Q: What does r2SCAN+D3(BJ) give for Re3S5TaTe3 (P3m1)?
A: The volume of the conventional unit cell (Z = 1) is 243.1 Å³ and the volume per atom is 20.26 Å³.

Q: What does HSE06+D3 give for AsCaIn2Sb (P-3m1)?
A: The volume of the conventional unit cell (10 atoms) is 279.5 Å³.